r²SCAN+D4 run on V6WSe11S3 (R3) finished: V/N = 20 A^3/atom
r2SCAN run on NiIr (Pmmn) finished: unsigned on-site spin magnetic moment (Ni, w/ SOC) = 0.44 Bohr magnetons
r²SCAN+rVV10 run on Ba₃In₂As₄ (C2/m, #12) finished: average frequency weighted by the Ba partial VDOS = 80 1/cm, average frequency weighted by the In partial VDOS = 111 1/cm, average frequency weighted by the As partial VDOS = 131 1/cm
r²SCAN+rVV10 with HSE06 band edges run on YOBr/PtO₂ van der Waals heterostructure (remark: this method failed a lab check: barrier for holes) finished: valence-band offset (PtO₂ minus YOBr) = -0.196 eV